At the r2SCAN meta-GGA level, CaSnIrO6 (space group P-31c) (at 300 K) shows an a-axis lattice thermal conductivity of 9.1 W/m·K, a lattice thermal conductivity along the b axis of 9.1 W/m·K and a lattice thermal conductivity along the c axis of 3.7 W/m·K.

According to r2SCAN meta-GGA, MgY2La2 (space group C2/m, monoclinic) has a magnesium electric field gradient (V_zz) of -1.30 ×10²¹ V/m², a (V_xx − V_yy)/V_zz at the Mg site of 0.92, an unsigned quadrupole coupling constant (QCC) of Mg of 6.25 MHz and a position of the highest-frequency peak in the magnesium NQR spectrum of 1.68 MHz.

At the HSE06 hybrid DFT level, Mg on Ga's site in wolframite-type GaTaO4 (space group P2/c) shows a (+/−) thermodynamic transition level above the valence band edge of 0.88 eV and a (+/−) thermodynamic transition level below the conduction band edge of 4.30 eV.

At the r2SCAN+U level, Mn2GeO4 (space group Pbam) shows a √⟨u²⟩ per Cartesian component for Mn at 298 K of 0.074 angstrom, a √⟨u²⟩ per Cartesian component for Ge at 298 K of 0.058 angstrom and a √⟨u²⟩ per Cartesian component for O at 298 K of 0.073 angstrom.